{"formula": "Pd5Zn2As", "sg": "Pbam", "xc": "r2SCAN", "electric field gradient V_zz at Zn [×10²¹ V/m²]": 3.12, "asymmetry parameter of the electric field gradient at Zn": 0.00, "abs(C_Q) for Zn [MHz]": 9.19, "max. NQR freq. (Zn) [MHz]": 2.76, "electric field gradient V_zz at As [×10²¹ V/m²]": 7.87, "asymmetry parameter of the electric field gradient at As": 0.34}